Mn2Fe3GaS8 (R-3m) by GGA-PBEsol → cell volume V (hexagonal axes, Z = 3) 661.6 Å³
NaLiNb2O6 (#146) by SevenNet-l3i5 (machine-learned potential) → cell volume V (hexagonal axes) 376.4 Å³, number of formula units Z 3
Pr3Ga5O12 garnet by r²SCAN → cell volume V (Z = 8) 1998 Å³
C5H5Cl3GaN (#14) by rVV10 → cell volume V 871.0 Å³, number of formula units Z 4
CaMn2Ga2 (#139) by GGA-PBE → cell volume V 184.2 Å³, number of formula units Z 2
Re2RuP3 (Pnma) by r²SCAN+rVV10 → cell volume V 324.2 Å³, number of formula units Z 4, volume per atom 13.51 Å³
Rb3SbF6 (#146) by r²SCAN → cell volume V (hexagonal axes) 613.2 Å³, number of atoms in the cell 30
TiO2 (#180) by GFN1-xTB (tight binding) → cell volume V (9 atoms) 153.2 Å³, volume per atom 17.02 Å³